First-principles data

Calculations on B20 RuGe (P213) with GGA-PBE yield a conventional cell volume of 116.8 Å³, a number of atoms in the cell of 8 and a volume per atom of 14.60 Å³.
Calculations on cubic AlF₃ (No. 204) with r²SCAN yield a cell volume of 352.6 Å³ and a number of formula units Z of 8.
With r²SCAN, we obtain for monoclinic As₂CaCuO₇ (No. 14) a cell volume (Z = 4) of 564.1 Å³ and a volume per atom of 12.82 Å³.
Calculations on HfRuIrIn (F-43m) with PET-OMAD-S (machine-learned potential) yield a volume of the unit cell of 261.9 Å³ and a number of formula units Z of 4.